Within r²SCAN+DMFT at 600 K with no U on the anions, HfTi3N5 (Cm) is found to have a weight of the conductivity under 0.5 eV by DMFT, as a share of the bands' of 95 %, a daylight transmittance of a metal's 10 nm film by DMFT of 59 %, a solar absorptance of a flat surface by DMFT of 66 %, an absorption coefficient at 5000 nm by DMFT of 25.1 per μm, a reflectance at 5000 nm by DMFT of 87 % and a paramagnet's gap in DMFT's optics of 0.0 eV.
Within r²SCAN+DMFT at 600 K with no U on the anions, hexagonal Ti$_3$PtN$_2$ (P6$_3$/mmc) is found to have a weight of the conductivity under 0.5 eV by DMFT, as a share of the bands' of 94 %, a daylight transmittance of a 10 nm film by DMFT of 27 %, a solar absorptance of a metal's flat surface by DMFT of 38 %, an absorption coefficient at 633 nm by DMFT of 68.5 per μm, a reflectance at 633 nm by DMFT of 58 % and a paramagnet's gap in DMFT's optics of 0.0 eV.